First-principles data

Within r2SCAN meta-GGA, Fe3Ni4Pd (space group Pmma, no. 51) is found to have an E_hull of 57 meV per atom, a cohesive energy of 4.66 eV/atom, a DOS(E_F) of 0.46 per eV per atom, a γ_band of 8.56 mJ/(mol K²) and a ρ_calc of 9.07 g/cm3.